SCAN run on antifluorite sodium selenide finished: total magnetic moment per atom = 0.0 μB per atom
DFT (r2SCAN) run on La₁₂Ag₅In (space group Immm) finished: In 5s electron count per atom (filled states) = 1.2, centroid of the occupied In 5s PDOS (E_F = 0) = -5.39 eV, In 5p electron count per atom (filled states) = 2.2, centroid of the occupied In 5p PDOS (E_F = 0) = -1.39 eV
HSE06+D3(BJ) run on C₁₀H₈Cl₂CuI₂N₂ (space group P1̄), +1.5% uniaxial deformation along [100], cell otherwise fixed finished: max. atomic spin moment m_s = 0.670 μ_B
r2SCAN+rVV10 run on PaSc (space group R3̄m) finished: ΔH_f = 0.1 eV/atom
r2SCAN with HSE06 band edges run on ceria (CeO2) (space group Fm-3m), Cl on O's site, in the growth that favours it most (remark: further charges may be stable) finished: formation energy at the VBM for charge state +1 = -0.20 eV
r2SCAN+rVV10 with HSE06 band edges run on AgInP₂Se₆ (space group P3̄1c), F-for-Se substitution, in the growth environment that most promotes this defect finished: midgap formation energy = 1.03 eV
DFT (r2SCAN) run on HfPd₃ (space group Pm3̄m) finished: total magnetic moment per atom = 0.0 μB per atom
r2SCAN+rVV10 with HSE06 band edges run on Hf₂TiS₆ (space group C2/m), interstitial Ti (remark: further charges may be stable) finished: charge-state transition level (+/0) referenced to the VBM = 1.30 eV, charge-state transition level (+/0) under the CBM = 0.00 eV